Calculated properties

Formula  Space group  Case  Method  Result
Zr9S2(110) surface  I4_1/amd, no. 141  top layer 2 Zr, then 2 Zr  r²SCAN  surface energy 1.7 J/m²
Sc8Fe2Au  C2/m  -  r²SCAN  volume 21 Å³ per atom
Li2ScNpS4  P2/m, no. 10  Np-237 Mossbauer data  r²SCAN  isomer shift against NpAl2 (Np) 16 mm/s
MgCo6As3P  P-6m2, no. 187  -  r²SCAN  volume 12 Å³ per atom